First-principles data

We ran r²SCAN on tetragonal Y4ScAu5 (#123) and found that its cell volume is 223.0 Å³, its number of atoms in the cell is 10 and its volume per atom is 22.30 Å³.